DFT results

Within r²SCAN, double perovskite Ba₂YbOsO₆ is found to have a calculated minimum direct band gap of 0.08 eV and a calculated fundamental gap including spin–orbit effects of 0.12 eV.

Within HSE06, BiRhSe (P213) is found to have a calculated minimum direct band gap of 1.02 eV, a calculated fundamental gap including spin–orbit effects of 0.55 eV and a calculated smallest same-k valence-to-conduction gap with SOC of 0.93 eV.

Within HSE06, Ag₂ZrSeS₂ (C2/m, #12) is found to have a calculated minimum direct band gap of 1.79 eV and a calculated fundamental gap including spin–orbit effects of 1.66 eV.

NaPHSe₃ (C2/m, #12) was studied in HSE06, where its calculated minimum direct band gap equals 2.20 eV and its calculated fundamental gap including spin–orbit effects equals 2.14 eV.

LiTl₂TaS₄ (C2, #5) was studied in HSE06, where its calculated minimum direct band gap equals 2.76 eV, its calculated fundamental gap including spin–orbit effects equals 2.35 eV and its calculated smallest same-k valence-to-conduction gap with SOC equals 2.59 eV.

Within HSE06, cubic spinel zinc orthogermanate is found to have a calculated minimum direct band gap of 3.47 eV. As measured, Zn2GeO4 (R-3) has a band gap of 4.68 eV.

FeZrTaO6 (P42nm) was studied in HSE06, where its calculated minimum direct band gap equals 3.66 eV and its calculated fundamental gap including spin–orbit effects equals 3.59 eV.

Na₃MoO₃F₃ (R3, #146) was studied in r²SCAN, where its calculated minimum direct band gap equals 4.61 eV.